DFT results

Within the Bethe-Salpeter equation for an X-ray absorption spectrum (on r2SCAN's bands), CsSO$_3$F (space group P2$_1$/c, #14) is found to have a cross-section at the first peak of the F K edge by the Bethe-Salpeter equation of 3.00 Mb.